Calculated properties

magnesium silicon nitride (010)/Sr2Sn (100) stack by r²SCAN+rVV10 with HSE06 band edges → band offset VBM(MgSiN2) − VBM(Sr2Sn) -3.77 eV, band offset CBM(MgSiN2) − CBM(Sr2Sn) 1.29 eV
Ni5SiS2 in I4/mmm, tetragonal by r²SCAN+rVV10 → relative change in magnetic moment per unit volumetric strain, (dM/M)/(dV/V) 2.05, K 59.2 GPa
La2AgGaSe5 in Cmc2_1, orthorhombic, at T = 300 K by r²SCAN+rVV10 → intragrain lattice thermal conductivity along a for a grain size of 100 nm 1.0 W m⁻¹ K⁻¹, lattice contribution to the thermal conductivity along b within one grain of size 100 nm 0.41 W m⁻¹ K⁻¹, c-axis lattice thermal conductivity of a single 100 nm grain 0.57 W m⁻¹ K⁻¹
CsCaAlTe3 in Cmcm, orthorhombic by r²SCAN+rVV10 → energy above the ground-state hull 27 meV/atom, cohesive energy of the solid 3.66 eV/atom, crystallographic density D_x 4.32 g/cm^3, formation energy with SOC -1.274 eV/atom
Fr2BaCl4 in I4/mmm, tetragonal by BLYP+SOC → mean atomic volume 49.3 Å^3/atom
CaHf6TiCo6PtSb7As in R3m, rhombohedral, temperature: 300 by Boltzmann equation in PET-MAD, on a structure that the potential relaxed and DFT didn't → coherence (tunnelling) conductivity normalised to total κ_L at 300 K (BTE, MLIP force constants) 3.68 %, Γ_4ph/Γ_total of heat-carrying modes (300 K, BTE, ML potential) 2.9 %, MFP below which phonons contribute 50% of κ_lat at 300 K (ML potential, BTE) 39.6 nm, κ_L along a at 300 K (MLIP, BTE) 6.42 W m⁻¹ K⁻¹, MLIP-based phonon thermal conductivity in the b direction at 300 K from Boltzmann transport theory 6.42 W m⁻¹ K⁻¹, c-axis lattice thermal conductivity at 300 K from the Boltzmann transport equation with a machine-learned potential 2.06 W m⁻¹ K⁻¹
Sc2PSe in R-3m, rhombohedral by r2SCAN meta-GGA → ρλ along the worst axis 24.7 ×10⁻¹⁶ Ω m²
C11H12ClNO4 in P-1, triclinic by r²SCAN+rVV10 → density-of-states mass of conduction electrons 9.5 m_e, effective density of states in the conduction band at 300 K 7.3e+20 per cm³, energy separation between the two lowest conduction bands 0.05 eV, hole effective mass 18 m_e, m_dh* 10 m_e, effective density of states in the valence band at 300 K 8.4e+20 per cm³